Calculated properties

crystal & symmetry & functional & result \\
\hline
Y2NCl3 & Pbcn & r²SCAN & elastic modulus c$_{44}$ 15.6 GPa; elastic modulus c$_{55}$ 22.2 GPa; elastic modulus c$_{66}$ 36.0 GPa \\
Y$_{2}$Pt$_{9}$In & P4/mmm & r²SCAN & V$_{zz}$ at the In nucleus -0.75 ×10²¹ V/m²; electric field gradient asymmetry η at the indium nucleus 0.00; In quadrupolar coupling constant C$_{Q}$ (absolute value) 14.0 MHz; max. NQR freq. (In) 2.34 MHz \\
SrMn4O8 & C2/m & r²SCAN+U and HSE06 & total (electronic + ionic) dielectric constant 10 \\
Ta$_{3}$Rh$_{2}$Ir & P4/mmm & r²SCAN & B$_{0}$ 269 GPa \\
CsAuC$_{2}$ & P4$_{2}$/mmc & BLYP+D3(BJ) & volume per atom 29 Å3/atom \\
TaIr2 & C2/m & r²SCAN & V$_{zz}$ at the Ta nucleus 4.96 ×10²¹ V/m²; Ta quadrupolar coupling constant C$_{Q}$ (absolute value) 380 MHz; max. NQR freq. (Ta) 81.4 MHz \\
Ba$_{2}$PbMoO$_{6}$ & I4/m & HSE & computed direct band gap 2.371 eV \\
cesium yttrium uranium selenide (Cs3Y2USe6) & C2/m, #12 & r²SCAN+rVV10 & avg. Bader charge (Cs) 0.77 e; avg. Bader charge (Y) 1.97 e; avg. Bader charge (U) 1.85 e; avg. Bader charge (Se) -1.35 e \\